r2SCAN predicts that TaW₃ (space group P2/m) (remark: without LO-TO splitting) has a maximum zone-center phonon frequency (no LO-TO splitting) of 210 cm^-1.